First-principles data

[PET-MAD-S 1.6 (machine-learned potential)] CaRuRhAs2 (space group I-4m2): unit cell volume (Z = 2) = 185.2 Å³
[HSE06] NaIrSSe (space group R3m, no. 160): unit cell volume (hexagonal axes, Z = 3) = 275.6 Å³